DFT results

MoTa3Zn8 [P3m1]; DFT-r2SCAN; smallest zinc–zinc separation d_min: 2.40 Å; distance between the nearest tantalum and zinc atoms: 2.87 Å; distance between the nearest molybdenum and zinc atoms: 2.88 Å
BLaRh2Zn2 [P4/mmm]; DFT-r2SCAN; distance between the nearest rhodium and boron atoms: 2.07 Å; distance between the nearest rhodium and zinc atoms: 2.60 Å; distance between the nearest lanthanum and boron atoms: 2.88 Å
Ag2F6Rh [P4_2/mnm]; DFT-r2SCAN; distance between the nearest rhodium and fluorine atoms: 1.94 Å; distance between the nearest silver and fluorine atoms: 2.30 Å
Li2BaPa2O7 [I4/mmm]; DFT-r2SCAN; distance between the nearest protactinium and oxygen atoms: 2.06 Å; distance between the nearest lithium and oxygen atoms: 2.22 Å; distance between the nearest barium and oxygen atoms: 2.94 Å
Cr3Rh3S8 [P-1]; DFT-r2SCAN; distance between the nearest chromium and sulfur atoms: 2.34 Å; distance between the nearest rhodium and sulfur atoms: 2.34 Å
CsF4Fe [P4/nmm]; r2SCAN+U; distance between the nearest iron and fluorine atoms: 1.88 Å; distance between the nearest cesium and fluorine atoms: 3.03 Å
BiHInRb2 [P2_1/m]; r2SCAN+rVV10; distance between the nearest indium and hydrogen atoms: 1.91 Å; distance between the nearest rubidium and hydrogen atoms: 2.70 Å; distance between the nearest indium and bismuth atoms: 3.05 Å
F4NiSr [I4/mcm]; r2SCAN+U; distance between the nearest nickel and fluorine atoms: 1.95 Å; distance between the nearest strontium and fluorine atoms: 2.48 Å
Cl8HfPbTl2 [P2/m]; r2SCAN+rVV10; distance between the nearest hafnium and chlorine atoms: 2.42 Å; distance between the nearest lead and chlorine atoms: 2.82 Å; distance between the nearest thallium and chlorine atoms: 3.00 Å
IIrKO6 [P312]; DFT-r2SCAN; distance between the nearest iodine and oxygen atoms: 1.93 Å; distance between the nearest iridium and oxygen atoms: 1.99 Å; distance between the nearest potassium and oxygen atoms: 2.74 Å
C16H22STi [P-1]; r2SCAN+rVV10; distance between the nearest carbon and hydrogen atoms: 1.08 Å; smallest carbon–carbon separation d_min: 1.39 Å; distance between the nearest carbon and sulfur atoms: 1.79 Å; distance between the nearest titanium and carbon atoms: 2.09 Å
AgLa2Ni4Si3 [P-4m2]; DFT-r2SCAN; distance between the nearest nickel and silicon atoms: 2.32 Å; distance between the nearest nickel and silver atoms: 2.49 Å; distance between the nearest lanthanum and nickel atoms: 3.14 Å
PtS3Sn [Pnma]; r2SCAN+rVV10; distance between the nearest platinum and sulfur atoms: 2.38 Å; distance between the nearest tin and sulfur atoms: 2.60 Å
C9H13ClN2O5 [P-1]; r2SCAN+rVV10; distance between the nearest hydrogen and nitrogen atoms: 1.02 Å; distance between the nearest carbon and hydrogen atoms: 1.08 Å; distance between the nearest carbon and oxygen atoms: 1.24 Å; smallest carbon–carbon separation d_min: 1.38 Å; distance between the nearest oxygen and chlorine atoms: 1.44 Å
struvite-type RbMgAsO4·6H2O; r2SCAN+rVV10; distance between the nearest hydrogen and oxygen atoms: 0.97 Å; distance between the nearest arsenic and oxygen atoms: 1.68 Å; distance between the nearest magnesium and oxygen atoms: 2.05 Å; distance between the nearest rubidium and oxygen atoms: 2.90 Å
Li2SrPuCl8 [P2/m]; r2SCAN+rVV10; distance between the nearest lithium and chlorine atoms: 2.37 Å; distance between the nearest plutonium and chlorine atoms: 2.54 Å; distance between the nearest strontium and chlorine atoms: 2.80 Å
NbSe4Zr [C2/m]; r2SCAN+rVV10; distance between the nearest niobium and selenium atoms: 2.61 Å; distance between the nearest zirconium and selenium atoms: 2.67 Å
SbSn3Te4Y8 [R-3m]; r2SCAN+rVV10; distance between the nearest yttrium and tin atoms: 3.03 Å; distance between the nearest yttrium and antimony atoms: 3.06 Å; distance between the nearest yttrium and tellurium atoms: 3.14 Å
Cs2Ca3Cl8 [C2/m]; r2SCAN+rVV10; distance between the nearest calcium and chlorine atoms: 2.70 Å; distance between the nearest cesium and chlorine atoms: 3.37 Å
potassium magnesium carbonate [R-3m]; DFT-r2SCAN; distance between the nearest carbon and oxygen atoms: 1.29 Å; distance between the nearest magnesium and oxygen atoms: 2.09 Å; distance between the nearest potassium and oxygen atoms: 2.73 Å
Pt8Rh [I4/mmm]; DFT-r2SCAN; smallest platinum–platinum separation d_min: 2.75 Å; distance between the nearest rhodium and platinum atoms: 2.76 Å
AlMg2Sc3 [P4/mmm]; DFT-r2SCAN; distance between the nearest scandium and aluminum atoms: 2.96 Å; distance between the nearest scandium and magnesium atoms: 3.09 Å
C5H5AuClOP [Fdd2]; r2SCAN+rVV10; distance between the nearest hydrogen and oxygen atoms: 0.98 Å; distance between the nearest hydrogen and carbon atoms: 1.08 Å; distance between the nearest carbon and oxygen atoms: 1.34 Å; distance between the nearest carbon and phosphorus atoms: 1.71 Å; distance between the nearest hydrogen and chlorine atoms: 2.14 Å; distance between the nearest gold and phosphorus atoms: 2.21 Å
BaGa2Se6Sn [C2/c]; r2SCAN+rVV10; distance between the nearest gallium and selenium atoms: 2.37 Å; distance between the nearest tin and selenium atoms: 2.57 Å; distance between the nearest barium and selenium atoms: 3.23 Å